Rb3U4O13 in Cmcm | r²SCAN+U | net magnetic moment: 1.0 μB/formula unit
MoCoB in Pnma, #62 | DFT (r2SCAN) | net magnetic moment: 0.00 μB/formula unit
NaEuGa6 in P4/mmm, #123 | DFT (LDA) (remark: another spin order may be lower) | net magnetic moment: 6.82 μB/formula unit
HfTi2N3 in Cmcm, #63 | DFT (r2SCAN) | net magnetic moment: 0.00 μB/formula unit
Cr2PtO5 in Cmcm, #63 | PBE+U | net magnetic moment: 0.00 μB/formula unit
BaCoMnGe2 in Fdd2, #43 | DFT-PBE (remark: doubtful; another spin order may be lower) | net magnetic moment: 1.89 μB/formula unit
NbMoV2O8 in Pmmm, #47 | DFT-PBEsol (remark: another spin order may be lower) | net magnetic moment: 3.72 μB/formula unit
LiLuBr2Cl2 in P2/c, #13 | r²SCAN+rVV10 | net magnetic moment: 0.00 μB/formula unit
Zr24Sn7PoO64 in P-43m, #215 | DFT (r2SCAN) | net magnetic moment: 0.00 μB/formula unit
RhCu6 in R-3m, #166 | DFT (r2SCAN) | net magnetic moment: 0.00 μB/formula unit
CsCuI2 in I-4m2 | DFT (r2SCAN) | net magnetic moment: 0.00 μB/formula unit
SrZnAsH in P4/nmm, #129 | DFT (r2SCAN) | net magnetic moment: 0.00 μB/formula unit